DFT results

- monolayer YOBr stacked on monolayer HfSeS: r²SCAN+rVV10 with HSE06 band edges CBO (YOBr relative to HfSeS) 2.60 eV
- monolayer PtS<sub>2</sub> stacked on monolayer In2Se3-tet: r²SCAN+rVV10 with HSE06 band edges CBO (PtS<sub>2</sub> relative to In<sub>2</sub>Se<sub>3</sub>-tet) -0.251 eV